{"compound": "F-43m SiC(100) on Pa-3 PtAs2(100)", "method": "r2SCAN+rVV10", "shortest distance across the interface [Å]": 1.96}